DFT results

With r²SCAN+rVV10, we obtain for orthorhombic C2H3ClOS [Pnma] an energy above the ground-state hull of 214 meV per atom, an atomization energy per atom of 4.10 eV/atom and a crystal density of 1.71 g/cc.
Calculations on Sc3InO2 [Pmmn] with r2SCAN yield a mean ε2 over 800–2500 nm (interband only, no Drude term) of 15.
With r2SCAN, we obtain for orthorhombic Ba2CuAg [Amm2] an intraband plasma frequency of 3.55 eV, an rms Fermi velocity ⟨v_F²⟩^(1/2) of 4.72 ×10⁵ m/s, a product of resistivity and mean free path of 19.5 ×10⁻¹⁶ Ω m², an ω_p,min of 2.83 eV, a ħω_p (max) of 4.21 eV and a ρ × λ (best axis) of 14.6 ×10⁻¹⁶ Ω m².
With HSE06, we obtain for triclinic KGe2VCl8 [P-1] a calculated minimum vertical gap between the valence and conduction bands of 2.41 eV.
Calculations on triclinic C2H10Ga2Ge4N2O12 [P-1] with r²SCAN+rVV10 yield a second-order elastic constant C44 of 17.8 GPa, a second-order elastic constant C55 of 38.8 GPa, a second-order elastic constant C66 of 26.8 GPa, a second-order elastic constant C14 of -3.0 GPa, a second-order elastic constant C15 of 16.9 GPa and a second-order elastic constant C16 of 7.1 GPa.
Calculations on tetragonal V4CrCo [P4/mmm] with r2SCAN yield an intraband plasma frequency of 4.40 eV, an rms Fermi velocity ⟨v_F²⟩^(1/2) of 3.59 ×10⁵ m/s, a product of resistivity and mean free path of 10.4 ×10⁻¹⁶ Ω m², an ω_p,min of 3.26 eV, a ħω_p (max) of 4.87 eV and a ρ × λ (best axis) of 8.54 ×10⁻¹⁶ Ω m².
Calculations on cubic RuSeS [P2_13] with r2SCAN (remark: signs depend on the cell's orientation) yield an ionic Pockels tensor component r41^ion of 0.01 pm/V.
Calculations on cubic CoGe with r2SCAN yield a magnitude of e²qQ/h at the Ge site of 37.5 MHz and a max. NQR freq. (Ge) of 6.25 MHz.
Calculations on palladium interstitial migration in zinc-blende CdTe (neutral) with HSE06 (remark: this method missed its lab check) yield a ΔE_m for three-dimensional migration of 0.34 eV.
With HSE06 with spin–orbit coupling, we obtain for conduction-band electrons in monoclinic SrTeS2 [C2/c] a maximum S²σ/τ at 300 K of 11 ×10¹⁰ W/(m K² s), a maximum S²σ/τ at 600 K of 40 ×10¹⁰ W/(m K² s) and a maximum S²σ/τ at 900 K of 77 ×10¹⁰ W/(m K² s).
Calculations on rhombohedral Ge2Sn3 [R3m] (+4.5% biaxial strain in the (0001) plane) with r2SCAN yield a lattice parameter a of 4.602 angstrom, a lattice parameter c of 52.80 angstrom, a crystal density of 5.159 g/cc, a ⟨d_NN⟩ of 2.687 angstrom, a shortest Sn–neighbor distance in the first coordination shell of 2.661 angstrom and a longest Sn–X distance (X = first-shell neighbor) of 2.863 angstrom.
With r²SCAN+rVV10, we obtain for Ti(10-10) [P6_3/mmc]/TiC(100) [Fm-3m] a work of interfacial separation of 4.09 J m⁻², a shortest interatomic distance across the interface of 2.10 angstrom and a work function of Ti minus that of TiC of -0.525 eV.
With r²SCAN+D3, we obtain for tetragonal ErAu2 [I4/mmm] an enthalpy of formation of -0.96 eV/atom.
With r²SCAN+rVV10 with HSE06 band edges, we obtain for P on S's site in ZrS2 [P63mc] (site 2b at 1/3 2/3 0.38, in the growth that favours it most) a formation energy with the Fermi level at midgap of 1.79 eV.
With r2SCAN, we obtain for rhombohedral HfTi2Nb4Mo (11-20) [R-3m] an electron work function of 4.47 eV.
Calculations on holes in tetragonal Cd2GeSiAs4 [I-4] with r²SCAN with spin–orbit coupling (remark: The undoped crystal's own electrons and holes change the coefficient by 10 μV/K or more up to 10¹⁸ per cm³ at 900 K, and the second set's often at heavier doping and lower temperature too. Those values hang on the gap, and on giving electrons and holes the same relaxation time. r2SCAN usually makes a gap too narrow. HSE06 gives these bands a gap of 1.01 eV) yield a thermopower at 600 K for a doping level of 1e+18 cm⁻³ of 528 μV K⁻¹, a thermopower at 600 K for a doping level of 1e+19 cm⁻³ of 341 μV K⁻¹, a thermopower at 600 K for a doping level of 1e+20 cm⁻³ of 189 μV K⁻¹ and a thermopower at 600 K for a doping level of 1e+21 cm⁻³ of 85 μV K⁻¹.